First-principles data

Q: What does DFT-r2SCAN give for AuHfZn (space group P-62m)?
A: The zinc electric field gradient (Vzz) is 2.22 ×10²¹ V/m² and the asymmetry parameter of the electric field gradient at Zn is 0.95.

Task: estimate the r2SCAN+rVV10 result for C₇H₁₈N₂O₆ (space group P2₁).
Answer: n(C 2p) per atom summed over filled states 2.7, occupied C 2p band center relative to the valence band maximum -5.51 eV, n(H 1s) per atom summed over filled states 0.6, occupied H 1s band center relative to the valence band maximum -6.04 eV, n(O 2p) per atom summed over filled states 4.8 and occupied O 2p band center relative to the valence band maximum -3.16 eV